| Formula | Space group | Method | Electron-phonon coupling strength | Share of the total EPC constant due to the three lowest-frequency phonon branches [%] | Tc [K] | Tc^aniso [K] | Phonon-enhanced Sommerfeld coefficient [mJ/(K² mol of formula units)] | D(EF) including both spins [per eV per atom] |
|---|---|---|---|---|---|---|---|---|
| Cu2NiCa | R-3m | DFT-r2SCAN | 0.21 | 29 | 0.00 | 0.00 | 4.7 | 0.41 |